Calculated properties

r²SCAN run on DyMo2Fe10 (Immm) finished: volume of the unit cell (26 atoms) = 353.9 Å³
PET-OMat-S (machine-learned potential) run on Cd₃SSeTe (Imm2, #44) finished: volume of the unit cell (Z = 2) = 367.2 Å³
r²SCAN run on CdScInSe₄ (P222, #16) finished: volume of the unit cell (7 atoms) = 206.4 Å³
r²SCAN run on BaPdF4 (P42/mmc) finished: volume of the unit cell = 243.0 Å³, number of formula units Z = 2, volume per atom = 20.25 Å³
GGA-PBEsol run on Cd2SO (P-4m2) finished: volume of the unit cell = 79.55 Å³, number of formula units Z = 1, volume per atom = 19.89 Å³
HISS run on Pb₃HgS₄ (P4/mmm, #123) finished: volume of the unit cell = 201.1 Å³, number of atoms in the cell = 8
MACE-MPA-0 (machine-learned potential) run on AuAlTeSe (P4/nmm, #129) finished: volume of the unit cell (Z = 2) = 189.3 Å³, volume per atom = 23.66 Å³
GGA-PBEsol run on TaVCo₁₀Cu₄ (Cmmm, #65) (remark: doubtful) finished: volume of the unit cell = 353.0 Å³, number of atoms in the cell = 32
BLYP run on SrMg₃SiN₄ (I4₁/a, #88) finished: volume of the unit cell = 1876 Å³, number of atoms in the cell = 144
r2SCAN+rVV10 run on Ba₂Pt (R3̄m, #166) finished: volume of the unit cell (hexagonal axes) = 399.7 Å³, number of formula units Z = 3
PET-OMat-S (machine-learned potential) run on AgCoP (P4/nmm, #129) finished: volume of the unit cell = 84.65 Å³, number of formula units Z = 2
PBE+D3 run on In₂GaAl₂As₅ (Cm, #8) finished: volume of the unit cell = 513.4 Å³, number of atoms in the cell = 20
r2SCAN+rVV10 run on AgIn(CO₃)₂ (P6₃/m, #176) finished: volume of the unit cell (20 atoms) = 233.2 Å³, volume per atom = 11.66 Å³
r²SCAN run on Ni4Cu3 (I4/mmm) (remark: doubtful) finished: volume of the unit cell = 153.3 Å³, number of atoms in the cell = 14
MACE-MPA-0 (machine-learned potential) run on Na₂PbO₂ (C2/c, #15) finished: volume of the unit cell = 408.9 Å³, number of atoms in the cell = 20
r²SCAN run on Nd₂O₃ (R3̄c, #167) finished: volume of the unit cell (hexagonal axes) = 500.1 Å³, number of atoms in the cell = 30, volume per atom = 16.67 Å³
revPBE run on Ca₂MgPbGe₂ (P4̄m2, #115) finished: volume of the unit cell (Z = 1) = 178.9 Å³
GGA-PBE run on TlPbI₃ (Pm3̄m, #221) finished: volume of the unit cell (5 atoms) = 255.5 Å³
HSE run on Au₈In₂SnPbSb₄ (Cmmm, #65) finished: volume of the unit cell (Z = 2) = 749.1 Å³, volume per atom = 23.41 Å³
DFT-LDA run on Ni₃Bi (Pm3̄m, #221) finished: volume of the unit cell (Z = 1) = 52.40 Å³
PET-MAD (a learned potential that was trained on r2SCAN), at its own relaxed structure and not DFT's run on TaCl₄ (C2/m, #12) finished: volume of the unit cell = 519.2 Å³, number of atoms in the cell = 20
r2SCAN+rVV10 run on LiTlBaMgMoO₄(PO₄)₂ (P3̄, #147) finished: volume of the unit cell (38 atoms) = 482.2 Å³
r²SCAN run on TiSnTe (P4/nmm, #129) finished: volume of the unit cell = 134.9 Å³, number of atoms in the cell = 6
r2SCAN+rVV10 run on Cs2NaVSe4 (P21/m) finished: volume of the unit cell (Z = 2) = 535.0 Å³